Computed values

r2SCAN meta-GGA gives triclinic LiLaAmSbO<sub>6</sub> [P-1] a magnitude of the spin contribution to the americium magnetic moment in the presence of SOC of 5.26 μ_B and a total spin mag. moment incl. SO coupling of 5.84 μB per formula unit.
r2SCAN meta-GGA gives ScNiAs [Pnma] an average volume of scandium atoms by Bader partitioning of 10.6 Å3, an average volume of nickel atoms by Bader partitioning of 13.6 Å3 and an average volume of arsenic atoms by Bader partitioning of 21.2 Å3.
B3LYP predicts that γ-InSe has a calculated band gap of 1.34 eV. In the lab, it shows a band gap of 1.32 eV (rhombohedral, indirect).
BEEF-vdW predicts that a neutral vacant sulfur site (site 1 of 5) in monoclinic Hf<sub>3</sub>ZrS<sub>5</sub>Te<sub>3</sub> [Pm] (24-atom supercell, referenced to the pure elements) (remark: doubtful: it includes the strain energy of another functional's geometry) has an energy of formation of 4.09 eV.
r²SCAN and HSE06 predicts that SrVTeO6 [P312] has a max. longitudinal piezo coefficient e of 0.18 C m⁻², a maximum longitudinal piezoelectric strain constant of 2.4 pC/N, a highest shear-mode piezoelectric charge coefficient of 5.5 pC/N, a magnitude of the hydrostatic piezoelectric coefficient d<sub>h</sub> of 0.0 pC/N, an effective g<sub>33</sub> along the optimum direction of 18.8 mV m/N and a largest squared electromechanical coupling coefficient for thickness vibration of 0.1 %.
r2SCAN meta-GGA predicts that Mg2ZnAsN [P4/mmm] has a N-site V<sub>zz</sub> of 4.80 ×10²¹ V/m², an electric field gradient asymmetry η at the nitrogen nucleus of 0.00, a N NQCC (absolute value) of 2.37 MHz and a highest nuclear quadrupole resonance frequency of nitrogen of 1.78 MHz.
r²SCAN+rVV10 predicts that orthorhombic yttrium selenide (Y<sub>2</sub>Se<sub>3</sub>) [Fddd] has a VB1–VB2 splitting of 0.00 eV.
r²SCAN+U, at the ground state's structure gives cubic Ca<sub>2</sub>SiO<sub>4</sub> [Fd-3m] a Eu²⁺ 5d level depth below the CBM (est.) of 0.58 eV.
r2SCAN meta-GGA gives tetragonal Ca-Y-Al compound CaY<sub>5</sub>Al<sub>2</sub> [I4/mmm] a largest site-resolved magnetic moment of 0.30 μ_B, a J<sub>s</sub> of 0.10 T, an absolute spin polarisation at the Fermi level of 31 % and a magnetic energy difference ΔE = E<sub>other</sub> − E<sub>FM</sub> (lowest-energy other order) of 5 meV per magnetic atom.
MACE-MPA-0 (machine-learned potential) predicts that tetragonal Ta-Cr compound Ta<sub>8</sub>Cr [I4/mmm] has a ΔH<sub>f</sub> of 0.02 eV/atom.
revPBE gives monoclinic Pr<sub>2</sub>Te<sub>4</sub>O<sub>11</sub> [C2/c] a ΔH<sub>f</sub> of -1.64 eV/atom.
r²SCAN+rVV10 predicts that orthorhombic MgSnAsP [I2<sub>1</sub>2<sub>1</sub>2<sub>1</sub>] has a n(Sn 5s) per atom summed over filled states of 1.3, a band center ε_5s − E<sub>VBM</sub> of occupied Sn states of -7.87 eV, a n(Sn 5p) per atom summed over filled states of 2.2, a n(As 4s) per atom summed over filled states of 1.7, a band center ε_4s − E<sub>VBM</sub> of occupied As states of -10.22 eV and a n(As 4p) per atom summed over filled states of 4.1.
LDA+SOC gives hexagonal cesium silver gold selenide (Cs<sub>2</sub>AgAuSe<sub>2</sub>) [P-6m2] (remark: without LO-TO splitting) a highest phonon wavenumber at q = 0 (without LO–TO splitting) of 172 cm-1.
PET-OMat-S (machine-learned potential) gives orthorhombic Ta-Nb-Ru compound Ta<sub>2</sub>Nb<sub>2</sub>Ru<sub>5</sub> [Immm] a G<sub>Hill</sub> of 81.48 GPa, a Hill-averaged Young's modulus of 218.3 GPa, a Voigt-Reuss-Hill Poisson ratio ν<sub>VRH</sub> of 0.340, a longitudinal sound velocity v<sub>l</sub> (polycrystalline) of 5.244 km/s, a transverse wave speed c<sub>T</sub> in a polycrystalline solid of 2.583 km/s and a Debye characteristic temperature from elastic data of 343.3 K.
r²SCAN, with faces that a learned potential relaxed and DFT didn't gives tetragonal Sc<sub>27</sub>GeN<sub>24</sub> [P4mm] an energy of formation of a 5 nm nanocrystal based on surface slabs optimised with an ML potential instead of DFT of -1.877 eV/atom.
r2SCAN meta-GGA predicts that tetragonal Sc-Pd-Al compound ScPd<sub>5</sub>Al [P4/mmm] has a g(E<sub>F</sub>) of 0.34 per eV per atom.
r2SCAN meta-GGA predicts that tetragonal Ta-Cu-Zn compound TaCu<sub>3</sub>Zn<sub>2</sub> [P4/mmm] has a wavelength of the reflectance dip of 500 nm and a dip reflectivity R<sub>dip</sub> of 31 %.
r²SCAN+rVV10 gives monoclinic potassium lithium terbium chloride (K<sub>2</sub>LiTbCl<sub>6</sub>) [P2<sub>1</sub>/c] an electron density-of-states effective mass of 9.2 mₑ, a conduction band effective density of states N<sub>c</sub> at 300 K of 7e+20 per cm³, a CB1–CB2 separation of 0.00 eV, a hole effective mass of 7.3 mₑ, a density-of-states mass m<sub>d</sub>* for holes of 16 mₑ and a valence band effective density of states N<sub>v</sub> at 300 K of 1.6e+21 per cm³.
GW (G0W0 from r²SCAN) predicts that triclinic C<sub>5</sub>H<sub>6</sub>N<sub>2</sub>O<sub>5</sub> [P-1] has a calculated min. direct gap of 5.356 eV.
r2SCAN meta-GGA predicts that orthorhombic Ca-Mg-Zn compound Ca<sub>11</sub>Mg<sub>9</sub>Zn<sub>4</sub> [Cmmm] has a resistivity–mean free path product along the worst axis of 23.0 ×10⁻¹⁶ Ω m².
r2SCAN meta-GGA gives orthorhombic Sc-Rh-Sn compound Sc<sub>5</sub>Rh<sub>6</sub>Sn [Immm] a reflectivity (450 nm) of 32 %, a reflectivity (550 nm) of 41 %, a reflectivity (633 nm) of 52 % and a reflectivity (650 nm) of 53 %.
r2SCAN meta-GGA gives tetragonal Dy-Au-In compound Dy<sub>2</sub>Au<sub>2</sub>In [P4/mbm] a n(Dy 5d) per atom summed over filled states of 2.2, a centroid of the occupied Dy 5d PDOS (E<sub>F</sub> = 0) of -2.71 eV, a n(Au 5d) per atom summed over filled states of 9.5, a centroid of the occupied Au 5d PDOS (E<sub>F</sub> = 0) of -5.25 eV, a n(In 5s) per atom summed over filled states of 1.2 and a centroid of the occupied In 5s PDOS (E<sub>F</sub> = 0) of -5.58 eV.
r²SCAN+rVV10 predicts that a film of LuPd(111) [Pm-3m] on PbClF(001) [P4/nmm] (remark: this method failed a lab check: work of separation) has a work of interfacial separation of 0.90 J/m^2.
HSE06 hybrid DFT predicts that the (101) surface of tetragonal vanadium molybdenum oxide (VMoO<sub>5</sub>) [P4/n] (top layer a half layer of O, then O, a half layer of O and Mo, from the bulk band edges) has an E<sub>vac</sub> − E<sub>CBM</sub> of 5.25 eV.
r²SCAN+SOC predicts that a neutral Sn-on-Au antisite (next to 1 Au, 1 In and 6 Sn) in PdAu3In3Sn3 [P3m1] (30-atom cell) (remark: doubtful) has a density of states within about 0.4 eV of the Fermi energy of 0.356 states/eV per atom.
MACE-MPA-0+D3(BJ) (machine-learned potential) gives trigonal AcScTeO<sub>6</sub> [P312] a lowest optical-branch frequency at the BZ center (negative for an imaginary mode) of 93.72 cm-1.
r²SCAN+U gives trigonal potassium strontium chromium fluoride (KSrCrF<sub>6</sub>) [P-31c] a K-site V<sub>zz</sub> of 0.93 ×10²¹ V/m², an electric field gradient asymmetry η at the potassium nucleus of 0.00, a K NQCC (absolute value) of 1.36 MHz, a highest nuclear quadrupole resonance frequency of potassium of 0.679 MHz, a Sr-site V<sub>zz</sub> of 8.67 ×10²¹ V/m² and an electric field gradient asymmetry η at the strontium nucleus of 0.00.
DFT (PBEsol) gives γ-MgH2 [Pbcn] (started as Pca21) a calculated band gap of 3.41 eV.
HSE06 hybrid DFT gives rhombohedral K<sub>5</sub>CuSbAs [R3m] (remark: without LO-TO splitting) a highest phonon wavenumber at q = 0 (without LO–TO splitting) of 256 cm-1.
r2SCAN meta-GGA gives orthorhombic protactinium nickel silicide (Pa<sub>3</sub>Ni<sub>4</sub>Si<sub>4</sub>) [Immm] a g(E<sub>F</sub>) of 0.76 per eV per atom.
r2SCAN meta-GGA predicts that orthorhombic V-Cr-Ru compound V<sub>6</sub>CrRu<sub>5</sub> [Immm] has a NN V–Cr separation of 2.52 Å and a NN V–Ru separation of 2.56 Å.
r2SCAN meta-GGA gives trigonal Ba<sub>4</sub>LaTiNb<sub>3</sub>O<sub>15</sub> [P3m1] a La-site V<sub>zz</sub> of -5.06 ×10²¹ V/m², an electric field gradient asymmetry η at the lanthanum nucleus of 0.00, a La NQCC (absolute value) of 25.2 MHz, a highest nuclear quadrupole resonance frequency of lanthanum of 5.40 MHz, a Ti-site V<sub>zz</sub> of 1.77 ×10²¹ V/m² and an electric field gradient asymmetry η at the titanium nucleus of 0.00.